{"compound": "Ba₅Bi₂O₂", "space_group": "P4/mmm", "method": "r2SCAN with spin–orbit coupling", "remark": "The undoped crystal's own electrons and holes change the coefficient by 10 μV/K or more up to 10¹⁸ per cm³ at 300 K, up to 10¹⁹ at 600 K and up to 10¹⁹ at 900 K, and the second set's often at heavier doping and lower temperature too. Those values hang on the gap, and on giving electrons and holes the same relaxation time. r2SCAN usually makes a gap too narrow. HSE06 gives these bands a gap of 0.16 eV", "intrinsic σ/τ at 300 K [×10¹⁸ per Ω m s]": 0.34, "intrinsic σ/τ at 600 K [×10¹⁸ per Ω m s]": 1.2, "intrinsic σ/τ at 900 K [×10¹⁸ per Ω m s]": 2.4}
{"compound": "Au₂CY₆", "space_group": "P2₁/c", "method": "r²SCAN", "average partial charge on yttrium by Bader partitioning [e]": 1.46, "average partial charge on gold by Bader partitioning [e]": -2.88, "average partial charge on carbon by Bader partitioning [e]": -2.41}
{"compound": "74SiO₂–26MgO glass (mol%)", "method": "HSE", "remark": "a learned potential made the glass", "calculated electronic band gap taking tail states into account [eV]": 5.47}
{"compound": "Cl₉Mg₂SnTl₃", "space_group": "P3̄m1", "method": "r2SCAN+rVV10", "m_h* (ab plane) [m₀]": 2.1, "effective mass of holes in the c direction [m₀]": 33}
{"compound": "Ge₁₅O₄₈Sr₁₆V", "space_group": "Fm3̄m", "method": "r2SCANh", "remark": "the magnetic order is undecided", "largest site-resolved magnetic moment [μB]": 0.80, "saturation magnetization [T]": 0.01}
{"compound": "CaO₄S", "space_group": "Pmn2₁", "method": "r²SCAN", "incompressibility [GPa]": 61, "lab value": "CaO4S (anhydrite, Cmcm): bulk modulus 54 GPa"}
{"compound": "C₁₄H₁₂ClNO₂S", "space_group": "P1̄", "method": "r2SCAN+rVV10", "nearest-neighbour bond length d(C–S) [angstrom]": 1.77}
{"compound": "NpO₄Zn", "space_group": "Cmmm", "method": "r2SCAN+U", "convex hull distance ΔE_hull [meV per atom]": 0.0, "mass per unit volume [g/cm³]": 8.23}
{"compound": "B₆O₁₂U", "space_group": "R3̄", "method": "r2SCAN+rVV10", "mass per unit volume [g/cm³]": 3.21, "energy relative to competing phases [meV per atom]": 98, "cohesion energy [eV per atom]": 6.73}
{"compound": "Al₀.₇₅Hf₀.₂₅O₁.₃₄₉N₀.₁₈₄ glass", "method": "r2SCAN+rVV10", "remark": "a learned potential made the glass", "dens. [g/cm³]": 5.19}
{"compound": "KNiPaS₃", "space_group": "Cmcm", "method": "r²SCAN", "hole effective mass along the a axis [m₀]": 1.1, "effective mass of holes in the c direction [m₀]": 14}
{"compound": "Ag₆O₈Te", "space_group": "R3̄", "method": "r²SCAN", "largest site-resolved magnetic moment [μB]": 0.34, "saturation magnetization [T]": 0.00, "min(E_non-FM) − E_FM [meV per magnetic atom]": -13}